Calculated properties

Crystal  Space group  Case  Functional  Remark  Result
triclinic SrNi₂(PO₄)₂  P1̄  at 300 K  r2SCAN+U  -  lattice thermal conductivity 2.4 W/m-K; monoisotopic lattice thermal conductivity 2.4 W/m-K; lattice thermal conductivity at a crystallite size of 100 nm 1.8 W/m-K; lattice heat diffusivity 0.97 mm²/s; isochoric heat capacity Cv 2.45 MJ/(m³ K); heat-capacity-weighted anharmonic linewidth (% of frequency) 3.2
monoclinic Hg₂Ge₂AsP₃  C2  point defect P_As, in the growth that favours it most  r2SCAN with HSE06 band edges  Its formation energy is below zero at every Fermi level, so either the crystal takes up this defect in bulk, or a competing phase that would limit it isn't listed  formation energy with the Fermi level at midgap -0.11 eV
triclinic SrZr(PO₄)₂  P1̄  point defect Zr_Sr  DFT-HSE06  further charges may be stable  ε(2+/+) − Ev 4.10 eV; Ec − ε(2+/+) 2.00 eV; ε(+/0) − Ev 5.44 eV
monoclinic SiSe₂ (silicon(IV) selenide)  P2₁/c  point defect Seᵢ  DFT-HSE06  -  ε(+/0) − Ev 0.36 eV; Ec − ε(+/0) 2.89 eV; ε(0/2-) − Ev 3.01 eV; Ec − ε(0/2-) 0.23 eV
triclinic TiAgF₆  P1̄  +1% biaxial strain in the (001) plane  HISS  -  largest local magnetic moment (spin contribution) 0.767 μB; strain energy Es 0.174 meV/atom; average in-plane stress (tensile positive) 0.087 GPa
SiTeS  Ima2  -  optPBE-vdW  doubtful: the cell and its end members may not have kept one structure  mixing energy relative to SiS₂ and SiTe₂ in the Ibam structure 30.31 meV/atom
tetragonal BaPd₄Ag₈  I4/mmm  -  DFT-r2SCAN  -  average volume per atom 19 Å3/atom
cubic Pt₆CuSn  Fm3̄m  -  DFT-r2SCAN  -  unscreened Drude plasma energy 4.29 eV; negative of the ratio of the real to the imaginary part of the permittivity at 633 nm 0.17; solar absorptance of an opaque sample 35 %; daylight transmission at 10 nm thickness 15 %; average interband ε₂ between 800 and 2500 nm 55
monoclinic Ba₃Ag₄In₇  C2/m  -  DFT-r2SCAN  -  average Bader volume of Ba 27.6 Å³; average Bader volume of Ag 26.2 Å³; average Bader volume of In 27.7 Å³
Ti4MnIr5  P4/mmm  -  DFT-r2SCAN  -  m(Mn) 3.98 μB
Pb2(BO3)Br  P321  interstitial O  r2SCAN with HSE06 band edges  further charges may be stable  ZPL (e⁻ capture at q = -1) 2.90 eV; Franck–Condon shift for electron capture at charge -1 1.59 eV; mean energy of the phonons coupled to electron capture by a center of charge -1 41 meV; classical barrier for nonradiative electron capture in the -1 charge state 0.27 eV; vertical emission energy for radiative electron capture by the -1 state 1.31 eV; emission FWHM at room temperature for electron capture in charge state -1 0.74 eV
monoclinic K₃ScSb₂Se₆  C2/m  -  r2SCAN+rVV10  -  Sb quadrupolar coupling constant CQ (absolute value) 11.0 MHz; frequency of the uppermost Sb NQR line 3.31 MHz
Cu2Al2Se3S  C2  -  DFT-r2SCAN  -  elastic constant C44 43.9 GPa; elastic constant C55 29.2 GPa; elastic constant C66 46.3 GPa; elastic constant C15 -11.1 GPa; elastic constant C25 1.5 GPa; elastic constant C35 12.3 GPa
Zr₃Cu₄Si₂/3C-SiC(001) metal-semiconductor junction  -  -  r2SCAN with HSE06 band edges  this method failed its lab check  n-type Schottky barrier 0.32 eV; p-type Schottky barrier 1.90 eV
trigonal Ag₂Sc₂ZrS₆  P3̄1m  at 300 K  DFT-r2SCAN  -  lattice thermal conductivity 0.94 W/m-K; monoisotopic lattice thermal conductivity 0.95 W/m-K; lattice thermal conductivity at a crystallite size of 100 nm 0.90 W/m-K; lattice heat diffusivity 0.51 mm²/s; isochoric heat capacity Cv 1.85 MJ/(m³ K); heat-capacity-weighted anharmonic linewidth (% of frequency) 7.1
tetragonal Zr₅Ni₃  P4/mmm  -  EAM (force field)  -  frequency of the lowest Γ-point optical mode (negative values denote imaginary frequencies) 71.41 cm⁻¹